DFT results

Ti5FeSb3 (P63/mcm), double counting: fixed, kelvin: 600; r2SCAN+DMFT at 600 K with a fixed double counting; magnetic-ion contribution to the states at the poorer edge of the DMFT gap (0 if there is no gap or a wide band sets it) 0.00 %
CaCo3O6 (Cmcm), double counting: following, bands: pbesol, kelvin: 600; PBEsol+DMFT at 600 K with no U on the anions; magnetic-ion contribution to the states at the poorer edge of the DMFT gap (0 if there is no gap or a wide band sets it) 0.00 %
Ba2Ni17 (#166), double counting: fixed, bands: pbesol, kelvin: 600; PBEsol+DMFT at 600 K with a fixed double counting; magnetic-ion contribution to the states at the poorer edge of the DMFT gap (0 if there is no gap or a wide band sets it) 0.00 %
NbMn2Ga5 (#123), double counting: fixed, bands: r2scan, kelvin: 600; r2SCAN+DMFT at 600 K with a fixed double counting; magnetic-ion contribution to the states at the poorer edge of the DMFT gap (0 if there is no gap or a wide band sets it) 0.00 %